Simulation summary

According to r2SCAN meta-GGA, Ag2 Ca1 O12 V4 (space group P4/nbm, no. 125) has a static k value of 9.

At the r2SCAN meta-GGA level, O6 Se1 Y2 (space group I41/acd, no. 142) shows a static k value of 12.